Y3Ag2Al7 (space group R-3m) / DFT-r2SCAN / unit cell volume (hexagonal axes, Z = 3) 696.6 Å³ / volume per atom 19.35 Å³
cubic YOF (space group P-43m, no. 215) / DFT-r2SCAN / unit cell volume 158.9 Å³ / number of formula units Z 4 / volume per atom 13.24 Å³
hexagonal ScZrNi<sub>4</sub>Al<sub>2</sub> (space group P-6m2, no. 187) / HSE12s+SOC / unit cell volume (Z = 1) 114.7 Å³
orthorhombic Mn<sub>2</sub>Sc<sub>2</sub>S<sub>5</sub> (space group C222<sub>1</sub>, no. 20) / r²SCAN+rVV10 / unit cell volume (Z = 16) 2835 Å³
triclinic Hg<sub>2</sub>PI<sub>2</sub> (space group P-1, no. 2) / rVV10 / unit cell volume (10 atoms) 332.4 Å³ / volume per atom 33.24 Å³
FrCdI2Cl (space group P4/mmm) / DFT-HSE06 / unit cell volume 193.8 Å³ / number of atoms in the cell 5
hexagonal Mg<sub>7</sub>Ga (space group P-6m2, no. 187) / DFT-r2SCAN / unit cell volume (Z = 1) 171.4 Å³ / volume per atom 21.43 Å³
orthorhombic Pd<sub>6</sub>Cu<sub>5</sub>Ge (space group Immm, no. 71) / DFT-r2SCAN / unit cell volume 321.4 Å³ / number of atoms in the cell 24
InP / revPBE / unit cell volume (Z = 4) 216.1 Å³ / volume per atom 27.01 Å³
orthorhombic Rb<sub>2</sub>MnTe<sub>2</sub> (space group Ibam, no. 72) / DFT-PBEsol / unit cell volume 752.8 Å³ / number of atoms in the cell 20
monoclinic KFeIrO<sub>6</sub> (space group C2, no. 5) / r²SCAN+U / unit cell volume 268.4 Å³ / number of formula units Z 2
rhombohedral InBGaAl<sub>2</sub>As<sub>5</sub> (space group R3m, no. 160) / DFT-PBEsol / unit cell volume (hexagonal axes, 30 atoms) 658.7 Å³
orthorhombic CSi<sub>3</sub> (space group Cmcm, no. 63) / GFN1-xTB (tight binding) / unit cell volume 258.1 Å³ / number of atoms in the cell 16
hexagonal WC (space group P-6m2) / BEEF-vdW / unit cell volume 21.06 Å³ / number of atoms in the cell 2 / volume per atom 10.53 Å³
orthorhombic MnFe<sub>2</sub> (space group Cmcm, no. 63) / DFT-HSE06 / unit cell volume (Z = 4) 116.9 Å³
olivine LiScGeO<sub>4</sub> / DFT-r2SCAN / unit cell volume 316.7 Å³ / number of atoms in the cell 28 / volume per atom 11.31 Å³
monoclinic YAl<sub>3</sub>P<sub>3</sub>N (space group Cm, no. 8) / MACE-MPA-0 (machine-learned potential) / unit cell volume (16 atoms) 317.2 Å³
orthorhombic BaSrLa<sub>2</sub>Ag<sub>8</sub> (space group Immm, no. 71) / PET-MAD-S 1.6 (machine-learned potential) / unit cell volume 636.8 Å³ / number of formula units Z 2
tetragonal Al<sub>4</sub>PAs<sub>3</sub> (space group I-42m, no. 121) / r²SCAN+D3(BJ) / unit cell volume 352.6 Å³ / number of formula units Z 2 / volume per atom 22.04 Å³
rhombohedral Ba<sub>2</sub>Pb(AsO<sub>4</sub>)<sub>2</sub> (space group R-3m, no. 166) / DFT-r2SCAN / unit cell volume (hexagonal axes, Z = 3) 600.6 Å³
rhombohedral MnZr<sub>4</sub>S<sub>8</sub> (space group R-3m, no. 166) / DFT-r2SCAN / unit cell volume (hexagonal axes, 39 atoms) 836.5 Å³
trigonal Sn<sub>4</sub>TiSSe<sub>9</sub> (space group P3m1, no. 156) / r²SCAN+rVV10 / unit cell volume 379.2 Å³ / number of formula units Z 1
Ga3Al5Sb8 (space group Cm) / DFT-r2SCAN / unit cell volume (32 atoms) 937.7 Å³
cubic HfPo (space group Fm-3m, no. 225) / PBEsol+SOC / unit cell volume (8 atoms) 211.8 Å³
monoclinic MgV<sub>2</sub>Se<sub>4</sub> (space group C2/m, no. 12) / DFT-HSE06 (remark: doubtful: a missing or small moment may come from starting with too little spin, or none) / unit cell volume (14 atoms) 264.6 Å³
SiO2 (space group P6422) / DFT (LDA) / unit cell volume (9 atoms) 120.4 Å³ / volume per atom 13.38 Å³
hexagonal CaSb (space group P6<sub>3</sub>/mmc, no. 194) / DFT-PBEsol / unit cell volume (4 atoms) 126.0 Å³
hexagonal BaNi (space group P6<sub>3</sub>/mmc, no. 194) / DFT-PBE / unit cell volume 111.2 Å³ / number of atoms in the cell 4
monoclinic Ba<sub>4</sub>Sn<sub>5</sub>Ge<sub>2</sub> (space group P2/m, no. 10) / DFT-r2SCAN / unit cell volume (11 atoms) 374.8 Å³ / volume per atom 34.07 Å³
hexagonal Zr<sub>6</sub>FeSe<sub>2</sub> (space group P-62m, no. 189) / rVV10 / unit cell volume 179.0 Å³ / number of formula units Z 1 / volume per atom 19.89 Å³
NbReO6 (space group P21) / r²SCAN+rVV10 / unit cell volume (16 atoms) 206.7 Å³
rhombohedral AgNa<sub>3</sub>O<sub>2</sub> (space group R-3m, no. 166) / DFT-PBEsol / unit cell volume (hexagonal axes) 352.2 Å³ / number of formula units Z 3